Calculated properties

According to r2SCAN+U, WO3 (space group No. 5) has a calculated E_g^dir of 2.52 eV. As measured, WO3 (P21/c) has a smallest direct gap of 3.5 eV (direct optical gap, photoelectrochemical). At the DFT-HSE06 level, As2TeS2 (space group No. 8) shows a calculated E_g^dir of 1.93 eV. According to DFT-PBEsol, HgMg3Li4As4 (space group No. 215) has a calculated E_g^dir of 0.72 eV. According to DFT-HSE06, RbAgCuCl3 (space group P21) has a calculated E_g^dir of 2.66 eV, a calculated density of 3.47 g/cm^3 and an energy relative to the most stable decomposition products of 9 meV per atom.